Simulation summary

Sc$_3$Co$_7$Al$_2$ (R-3m) was studied in r2SCAN meta-GGA, where its formation energy per atom equals -0.32 eV atom⁻¹.
Within DFT-LDA, Sc$_2$ZrAl$_6$ (P6/mmm) (remark: doubtful: it includes the strain energy of another functional's geometry) is found to have a formation energy per atom of -0.50 eV atom⁻¹.
Hf$_4$CuN$_2$S (P-6m2) was studied in r2SCAN meta-GGA, where its formation energy per atom equals -1.30 eV atom⁻¹.
VWB$_3$ (Cmcm) was studied in r2SCAN meta-GGA, where its formation energy per atom equals -0.60 eV atom⁻¹.
Within r2SCAN meta-GGA, BaAuAl$_2$Ge (I4mm) is found to have a formation energy per atom of -0.61 eV atom⁻¹.
Within r2SCAN meta-GGA, huntite-type HoAl$_3$(BO$_3$)$_4$ is found to have a formation energy per atom of -3.09 eV atom⁻¹.
Within r2SCAN+rVV10, Li$_2$SrCaBi$_2$ (P-3m1) is found to have a formation energy per atom of -0.98 eV atom⁻¹.
BaZn(PO4)F (P21/c) was studied in r2SCAN meta-GGA, where its formation energy per atom equals -2.80 eV atom⁻¹.
Within HSE06 hybrid DFT, InAl7P2As6 (Pm) is found to have a formation energy per atom of -0.62 eV atom⁻¹.
Within r2SCAN meta-GGA, K$_2$Cu$_3$MgF$_{12}$ (R-3m) is found to have a formation energy per atom of -2.42 eV atom⁻¹.
Within HSE06 hybrid DFT, SrRhAs (P2$_1$3) (remark: doubtful: it includes the strain energy of another functional's geometry) is found to have a formation energy per atom of -1.05 eV atom⁻¹.
Within DFT (PBEsol), FeCuB2 (Imm2) is found to have a formation energy per atom of 0.16 eV atom⁻¹.
(O$_2$)$_6$Al$_{12}$(F$_2$)F$_{46}$ (P-1) was studied in r2SCAN+rVV10, where its formation energy per atom equals -2.63 eV atom⁻¹.
Within r2SCAN meta-GGA, Sr$_4$HfPbO$_8$ (P2/m) is found to have a formation energy per atom of -2.84 eV atom⁻¹.
Ca$_2$Cu$_5$Al$_2$ (P4/mmm) was studied in HSE06 hybrid DFT (remark: doubtful: it includes the strain energy of another functional's geometry), where its formation energy per atom equals -0.09 eV atom⁻¹.
Within r2SCAN meta-GGA, Zr$_2$CuSb$_3$ (P-4m2) is found to have a formation energy per atom of -0.53 eV atom⁻¹.
Within r2SCAN meta-GGA, K3Sr2Ca2Bi3F20 (Cmmm) is found to have a formation energy per atom of -3.35 eV atom⁻¹.
Y$_5$Ru$_4$Ga (P4/mmm) was studied in WC (remark: doubtful: it includes the strain energy of another functional's geometry), where its formation energy per atom equals -0.37 eV atom⁻¹.
Na$_2$AgCrBr$_6$ (R3) was studied in r2SCAN+U+rVV10, where its formation energy per atom equals -1.16 eV atom⁻¹.
EuMoCoP$_2$ (I-4m2) was studied in r2SCAN meta-GGA (remark: doubtful: it relaxed to a cell whose proportions differ from the given one's by over 8%), where its formation energy per atom equals -0.81 eV atom⁻¹.
YRu$_4$B$_4$ (P4$_2$/n) was studied in r2SCAN meta-GGA, where its formation energy per atom equals -0.52 eV atom⁻¹.
CrWB$_4$ (P6/mmm) was studied in r2SCAN meta-GGA (remark: doubtful), where its formation energy per atom equals -0.22 eV atom⁻¹.
Within HSE06 hybrid DFT, W4GeC2As (P-6m2) is found to have a formation energy per atom of 0.21 eV atom⁻¹.
Within SCAN, Sr$_4$CaCdN$_2$Bi$_2$ (P4/mmm) (2/2 SL) (remark: doubtful: it includes the strain energy of another functional's geometry) is found to have a formation energy per atom of -0.90 eV atom⁻¹.
YLuCr$_2$O$_8$ (I-4m2) (1/1 SL) was studied in DFT (PBEsol), where its formation energy per atom equals -2.68 eV atom⁻¹.
YIr$_2$Si (I4$_1$/amd) was studied in r2SCAN meta-GGA, where its formation energy per atom equals -1.11 eV atom⁻¹.
K$_2$Ag$_3$Br$_5$ (C2/m) was studied in WC (remark: doubtful: it includes the strain energy of another functional's geometry), where its formation energy per atom equals -1.06 eV atom⁻¹.
Cu$_2$TaNb$_3$O$_{11}$ (C2/c) was studied in r2SCAN+U, where its formation energy per atom equals -2.58 eV atom⁻¹.
Li4DyEr3S8 (R-3m) was studied in r2SCAN meta-GGA, where its formation energy per atom equals -2.13 eV atom⁻¹.
Within r2SCAN meta-GGA, Ni2CuGa (P4/mmm) is found to have a formation energy per atom of -0.27 eV atom⁻¹.
ordered HfI$_{2.5}$Br$_{0.5}$ (Amm2) was studied in rev-vdW-DF2, where its formation energy per atom equals -1.26 eV atom⁻¹.
NdBi$_2$O$_4$Cl (P4/mmm) was studied in r2SCAN meta-GGA, where its formation energy per atom equals -2.17 eV atom⁻¹.